When the titanium copper antimonide TiCuSb (No. 139) is calculated with r2SCAN, the Ti 3d projected DOS at the Fermi level (states/eV per Ti atom) is 1.13, the Cu 3d projected DOS at the Fermi level (states/eV per Cu atom) is 0.098, the Sb 5s projected DOS at the Fermi level (states/eV per Sb atom) is 0.012 and the Sb 5p projected DOS at the Fermi level (states/eV per Sb atom) is 0.16.